DFT results

DFT-HSE06 run on BaInGaF6 [P3m1, no. 156], barium-on-indium antisite finished: (+/-) level relative to the valence band maximum = 3.34 eV, (+/-) level's depth below the conduction band minimum = 1.47 eV
r²SCAN with HSE06 band edges run on Na2CaZrSi2O7F2 [P21/c], O vacancy, site 4e at 0.13 0.52 0.23 (remark: further charges may be stable) finished: (2+/0) level relative to the valence band maximum = 3.69 eV, (2+/0) level's depth below the conduction band minimum = 3.04 eV
r²SCAN+rVV10 with HSE06 band edges run on ordered LiBaSb0.5As0.5 [P-6m2, no. 187], antimony-site carbon finished: (+/0) level relative to the valence band maximum = 0.19 eV, (+/0) level's depth below the conduction band minimum = 1.15 eV, (0/-) level relative to the valence band maximum = 0.68 eV, (0/-) level's depth below the conduction band minimum = 0.66 eV
DFT-HSE06 run on PdGeSeS2 [C2/m, no. 12], sulfur-site fluorine, site 4i at 0.13 0 0.96 finished: (+/0) level relative to the valence band maximum = 1.25 eV, (+/0) level's depth below the conduction band minimum = 0.79 eV, (0/-) level relative to the valence band maximum = 1.38 eV, (0/-) level's depth below the conduction band minimum = 0.66 eV